Calculated properties

At the the RPA on the rivals' mixture (on r2SCAN's orbitals) level, Ga2GeS (I-42d) shows an energy above the rivals' mixture by the RPA of 14 meV per atom. According to the RPA on the rivals' mixture (on r2SCAN's orbitals), Zr2AlN MAX phase has an energy above the rivals' mixture by the RPA of 34 meV per atom.